First-principles data

formula, space group, method, shear modulus (Hill average) [GPa], Young's modulus (Hill average) [GPa], elastic constant C11 [GPa], elastic constant C12 [GPa], elastic constant C13 [GPa], elastic constant C33 [GPa]
CuIr, "P4/mmm, No. 123", MACE-MPA-0 (machine-learned potential), 65.58, 178.8, 356.0, 175.5, 186.0, 219.1